Calculated properties

TeS2 (R-3m) by r2SCAN+rVV10 => closest Te–S contact distance 2.68 Å
Ge3S3Se2Te (P3m1, no. 156), constrained to the Hf3S3Se2Te lattice by rVV10 => mean nearest-neighbor separation 2.670 Å, average Ge-site bond length (first coordination sphere) 2.595 Å
Cs3Ca2I2Cl5 (I4/mmm, no. 139) by r2SCAN+rVV10 => splitting of the top two valence bands 0.00 eV
Li3V2F8 (P21/c, no. 14) by r2SCAN+U => magnetization 0.42 T, spin polarisation P(EF) 100 %